W₄Pd [Fmmm] was studied in MACE-MPA-0 (machine-learned potential), where its unit cell volume equals 314.8 Å³ and its number of atoms in the cell equals 20.

LaYI₅ [P2₁/m] was studied in r2SCAN+rVV10, where its unit cell volume equals 534.1 Å³ and its number of atoms in the cell equals 14.

Pb3Sn [C2/m] was studied in DFT (PBEsol), where its unit cell volume (8 atoms) equals 233.6 Å³.

MnO (manganese(II) oxide) [I-4m2] was studied in DFT (PBEsol), where its unit cell volume equals 48.08 Å³ and its number of atoms in the cell equals 4.

Within revPBE, TiMoHf₂ [Fm-3m] (remark: doubtful) is found to have a unit cell volume of 308.5 Å³, a number of atoms in the cell of 16 and a volume per atom of 19.28 Å³.

Ti₂NbTl [Cmcm] was studied in r2SCAN meta-GGA, where its unit cell volume equals 292.2 Å³ and its number of atoms in the cell equals 16.

Pd₂NCl [P-4m2] was studied in PET-OMat-S (machine-learned potential), where its unit cell volume (Z = 1) equals 63.38 Å³ and its volume per atom equals 15.85 Å³.

Within r2SCAN meta-GGA, NbRh8 [I4/mmm] is found to have a unit cell volume of 253.7 Å³ and a number of atoms in the cell of 18.

Within r2SCAN+rVV10, HfPdAu₂ [Pmmn] is found to have a unit cell volume (Z = 2) of 135.9 Å³.

InAl₃N₃Sb [Cm] was studied in r2SCAN meta-GGA, where its unit cell volume (16 atoms) equals 258.7 Å³ and its volume per atom equals 16.17 Å³.

β-hafnium oxide phosphate was studied in r2SCAN meta-GGA, where its unit cell volume (52 atoms) equals 679.1 Å³ and its volume per atom equals 13.06 Å³.

Pd5NiGe3 [Amm2] was studied in r2SCAN meta-GGA, where its unit cell volume equals 261.9 Å³, its number of atoms in the cell equals 18 and its volume per atom equals 14.55 Å³.

Mo₂CoPt₂CuAl₂ [P-4m2] was studied in DFT (PBEsol), where its unit cell volume (Z = 1) equals 112.6 Å³ and its volume per atom equals 14.08 Å³.

Within MACE-MPA-0 (machine-learned potential), NbWSi₄ [Cmmm] is found to have a unit cell volume of 166.7 Å³ and a number of atoms in the cell of 12.

NaAg3ZrS4 [P-43m] was studied in DFT (PBEsol), where its unit cell volume (9 atoms) equals 218.6 Å³.

K₂TaNbO₆ [P4mm] was studied in r2SCAN meta-GGA, where its unit cell volume (10 atoms) equals 128.5 Å³ and its volume per atom equals 12.85 Å³.